Calculated properties

With PET-OMAD-S (machine-learned potential), we obtain for YCoO3 (R-3c) a unit cell volume (hexagonal axes) of 298.1 Å³ and a number of formula units Z of 6. Calculations on YGe₂ (I4₁/amd, tetragonal) with DFT (PBEsol) yield a unit cell volume of 253.0 Å³, a number of atoms in the cell of 12 and a volume per atom of 21.08 Å³. Calculations on Ga2SeS (R3m) with DFT (LDA) yield a unit cell volume (hexagonal axes, 24 atoms) of 530.9 Å³. Calculations on Mo6BGe2 (P-31m) with DFT (PBEsol) yield a unit cell volume (9 atoms) of 143.7 Å³. Calculations on LiCdP (R3̄m, rhombohedral) with SCAN yield a unit cell volume (hexagonal axes, 18 atoms) of 341.2 Å³ and a volume per atom of 18.95 Å³. Calculations on RuIrCu (P4/nmm) with MACE-MPA-0 (machine-learned potential) yield a unit cell volume of 81.12 Å³, a number of atoms in the cell of 6 and a volume per atom of 13.52 Å³. With hybrid DFT (HSE06), we obtain for ordered Hf₀.₅Ti₀.₅O₂ (P1̄, triclinic) a unit cell volume (12 atoms) of 129.8 Å³. With MS-B86bl, we obtain for SrCd₆Zn₂Ag₂ (Amm2, orthorhombic) a unit cell volume (Z = 2) of 481.4 Å³ and a volume per atom of 21.88 Å³. Calculations on YPd₄Cu₂In (R3̄m, rhombohedral) with DFT (r2SCAN) yield a unit cell volume (hexagonal axes) of 388.3 Å³, a number of atoms in the cell of 24 and a volume per atom of 16.18 Å³. With DFT (r2SCAN), we obtain for ordered Ge₀.₅Si₀.₅O₂ (P2/c, monoclinic) a unit cell volume (12 atoms) of 100.4 Å³. Calculations on Cu2Ag2Sn (R-3m) with r2SCAN+rVV10 yield a unit cell volume (hexagonal axes, Z = 3) of 235.8 Å³. Calculations on Ge2Sb4STe7 (Pm) with rVV10 yield a unit cell volume of 444.4 Å³ and a number of formula units Z of 1.